Compound  Symmetry  Case  Theory  Result
Ca₀.₅Sr₀.₅MoO₄  I4₁/a  randomly mixed alloy  HSE06  computed band gap 5.1 eV
ZnVSi₂O₆  C2/c  -  r²SCAN+U  volume 11 Å³/atom
Sr₂AuZn₃  Fmmm  -  r²SCAN  elastic constant (C44) 14.2 GPa; elastic constant (C55) 18.2 GPa; elastic constant (C66) 17.4 GPa
beta-CaAlF₅  -  -  r²SCAN  energy above hull 7 meV/atom; cohesive energy 5.46 eV/atom; density 2.99 g/cm³
Mg₁₆RhAl₁₂  R3m  -  r²SCAN  resistivity times mean free path along worst axis 22.6 ×10⁻¹⁶ Ω m²
Ru₂NbAl  P4/mmm  -  r²SCAN  field gradient Vzz (Ru) -4.15 ×10²¹ V/m²; field gradient's asymmetry (Ru) 0.00; quadrupole coupling size (Ru) 46.2 MHz; highest NQR line (Ru) 13.9 MHz; field gradient Vzz (Nb) 3.31 ×10²¹ V/m²; field gradient's asymmetry (Nb) 0.00
B2 InTe(210) slab  -  top layer a half-occupied layer of In, then Te  r²SCAN+rVV10  tensile surface stress averaged over directions 0.0 N/m
CaPt5P  P4/mmm  -  r²SCAN  mean Bader basin volume (Ca) 10.3 Å³; mean Bader basin volume (Pt) 18.3 Å³; mean Bader basin volume (P) 10.9 Å³